First-principles data

formula, functional, remark, result
cubic CdS(110) on top of Cs2ZrCl6(110), r²SCAN+rVV10, -, work of separation 0.143 J/m2; shortest distance across the interface 2.92 Å; interfacial dipole shift 0.357 eV
"Rb2PtS2(011) on top of NaCl(100), coincidence cell 3", r²SCAN+rVV10, -, work of separation 0.270 J/m2; shortest distance across the interface 2.98 Å; interfacial dipole shift -0.861 eV
Cmcm LaRh(010) on P63/mmc Hf2S(0001), r²SCAN+rVV10, -, work of separation 2.74 J/m2; shortest distance across the interface 2.60 Å; contact potential difference -1.65 eV
SrTiO3(110) on top of CeO2(110), r²SCAN+rVV10, -, work of separation 1.27 J/m2; shortest distance across the interface 2.28 Å; interfacial dipole shift 1.38 eV
P63mc CdSe(10-10) on F-43m CdS(111)A, r²SCAN+rVV10, -, work of separation 0.620 J/m2; shortest distance across the interface 2.65 Å; interfacial dipole shift 0.923 eV
SrGeO3(11-1) on top of InN(10-10), r²SCAN+rVV10, -, work of separation 1.02 J/m2; shortest distance across the interface 1.90 Å; interfacial dipole shift -0.39 eV
"In(101) on top of CoB(110), coincidence cell 4", r²SCAN+rVV10, -, work of separation 2.53 J/m2; shortest distance across the interface 2.44 Å; contact potential difference -1.37 eV
hexagonal Si3N4(10-10) on top of RbLaS2(0001), r²SCAN+rVV10, -, work of separation 0.471 J/m2; shortest distance across the interface 2.78 Å; interfacial dipole shift 3.05 eV
P4/mmm Ba2Nb5O9(001) on Pm-3m BaSnO3(100), r²SCAN+rVV10, this method failed a lab check: work of separation, work of separation 2.94 J/m2
Nb(110) on C-ended Ti3AlC(111) (antiperovskite structure), r²SCAN+rVV10, -, work of separation 5.01 J/m2; work of adhesion (lesser of the work of separation and twice the metal surface energy) 4.96 J/m2; θc 0 deg; interface distance d_int 1.24 Å
"Bi2Al4O9(100) on top of Bi2GeO5(100), coincidence cell 2", r²SCAN+rVV10, -, work of separation 0.911 J/m2; shortest distance across the interface 1.81 Å; interfacial dipole shift -1.47 eV
Ca4Bi2O(001) on top of ZnO(10-10), r²SCAN+rVV10, -, work of separation 1.14 J/m2; shortest distance across the interface 2.22 Å; interfacial dipole shift -0.443 eV
WTe2(001) on top of MgO(100), r²SCAN+rVV10, this method failed a lab check: work of separation, work of separation 0.379 J/m2
Cu(111) on B-ended MgB2(10−14) (aluminium diboride structure), r²SCAN+rVV10, -, work of separation 2.42 J/m2; work of adhesion (lesser of the work of separation and twice the metal surface energy) 2.42 J/m2; θc 72 deg; interface distance d_int 0.98 Å
Al(111) on top of CdAs2(110), r²SCAN+rVV10, this method failed a lab check: work of separation, work of separation 0.911 J/m2
RbErO2(10-14) on top of La2SiO5(100), r²SCAN+rVV10, -, work of separation 1.24 J/m2; shortest distance across the interface 2.42 Å; interfacial dipole shift -0.70 eV